Simulation summary

Cu₂Au₂Bi [P4/mbm]
functional: r2SCAN meta-GGA
nearest neighbours (Cu–Cu): 2.63 Å
nearest neighbours (Cu–Au): 2.68 Å
nearest neighbours (Cu–Bi): 2.95 Å